Calculated properties

compound  space group  case  method  remark  result
langasite-type La3Ga5ZrO14  -  -  DFT (r2SCAN)  -  nearest neighbours (Ga–O) 1.80 Å; nearest neighbours (Zr–O) 2.10 Å; nearest neighbours (La–O) 2.43 Å
ZrSi2O6  P-31m  -  DFT (r2SCAN)  -  density 4.76 g/cm³; energy above competing phases 126 meV/atom; cohesive energy 6.73 eV/atom
Th2N2S  P-3m1  electrons  HSE06 with spin–orbit coupling  -  highest power factor over relaxation time (300 K) 6.0 ×10¹⁰ W/(m K² s); highest power factor over relaxation time (600 K) 20 ×10¹⁰ W/(m K² s); highest power factor over relaxation time (900 K) 37 ×10¹⁰ W/(m K² s)
FeCoSb4  P2/m  -  DFT (r2SCAN)  -  states at the Fermi level 0.20 per eV per atom
MgVCl6  R-3  -  GAM  -  net moment 0.12 μB/atom
Cs2Ni3S4  Fmmm  -  DFT (r2SCAN)  -  bulk modulus 25 GPa
Ra3WN4  Pbca  -  DFT (r2SCAN)  -  elongation of the equilibrium shape 1.1; flatness of the equilibrium shape 1.149; mean surface energy of the equilibrium shape 0.57 J/m²; formation energy of a 5 nm particle -0.865 eV per atom
1M-K3Co(CN)6  -  -  DFT (r2SCAN)  -  field gradient Vzz (Co) -0.66 ×10²¹ V/m²; field gradient's asymmetry (Co) 0.70; quadrupole coupling size (Co) 6.69 MHz; highest NQR line (Co) 1.36 MHz
Ti4C2SbTe  P-6m2  -  DFT-PBEsol  -  elastic constant C44 109.3 GPa; Poisson's ratio (Hill average) 0.276; longitudinal speed of sound in a polycrystal 6.250 km/s; transverse speed of sound in a polycrystal 3.474 km/s; elastic Debye temperature 471.2 K
Ti2AuZn2  P4/mbm  -  DFT (r2SCAN)  -  elastic constant (C11) 228 GPa; elastic constant (C12) 66.9 GPa; elastic constant (C13) 104 GPa; elastic constant (C33) 139 GPa; elastic constant (C44) 104 GPa; elastic constant (C66) 81.5 GPa
Mg2SiSe4  I-42m  -  DFT-PBEsol  -  lowest optical phonon at the zone centre (negative if imaginary) 58.62 cm⁻¹; mean electronic relative permittivity 5.220; long-wavelength refractive index (mean over directions) 2.285; birefringence (extraordinary less ordinary index) -0.002
Sr3Ir7Zn2  R-3m  -  DFT (r2SCAN)  -  elastic constant (C11) 238 GPa; elastic constant (C12) 140 GPa; elastic constant (C13) 110 GPa; elastic constant (C33) 256 GPa; elastic constant (C44) 55.4 GPa
Sc5Ir  C2/m  -  DFT (r2SCAN)  -  Neel temperature 125 K; mean field temperature 190 K; Curie Weiss temperature 43 K; magnon bandwidth 356 meV
stannite copper cadmium germanium selenide  -  -  DFT (r2SCAN)  -  thermal pressure at 300 K (a) 1.9 MPa/K; thermal pressure at 300 K (b) 1.9 MPa/K; thermal pressure at 300 K (c) 1.7 MPa/K
Y2PdPt3Al2  P3m1  -  DFT (r2SCAN)  -  plasma energy 4.6 eV; root mean square Fermi speed 0.56 ×10⁶ m/s; coupling weighted logarithmic mean phonon energy 13 meV; coupling weighted root mean square phonon energy 18 meV; lambda times mean square phonon energy 110 meV²; phonon energy below which half of lambda lies 14 meV
Ti5Cr3C2N2  C2  -  DFT (r2SCAN)  doubtful  computed band gap 0.00 eV